At the r²SCAN level, NaYGeO$_4$ in No. 62 shows a one-dimensional rms displacement of Na atoms at 298 K of 0.109 angstrom, a one-dimensional rms displacement of Y atoms at 298 K of 0.070 angstrom, a one-dimensional rms displacement of Ge atoms at 298 K of 0.070 angstrom and a one-dimensional rms displacement of O atoms at 298 K of 0.089 angstrom.
According to r²SCAN, Ba3Sr4O7 in Immm has a one-dimensional rms displacement of Ba atoms at 298 K of 0.086 angstrom, a one-dimensional rms displacement of Sr atoms at 298 K of 0.089 angstrom and a one-dimensional rms displacement of O atoms at 298 K of 0.105 angstrom.
At the r²SCAN+U level, YFeO$_4$ in No. 141 shows a one-dimensional rms displacement of Y atoms at 298 K of 0.076 angstrom, a one-dimensional rms displacement of Fe atoms at 298 K of 0.076 angstrom and a one-dimensional rms displacement of O atoms at 298 K of 0.105 angstrom.
According to r²SCAN+U, Ag$_2$MgMnO$_4$ in No. 10 has a one-dimensional rms displacement of Ag atoms at 298 K of 0.089 angstrom, a one-dimensional rms displacement of Mg atoms at 298 K of 0.075 angstrom, a one-dimensional rms displacement of Mn atoms at 298 K of 0.062 angstrom and a one-dimensional rms displacement of O atoms at 298 K of 0.074 angstrom.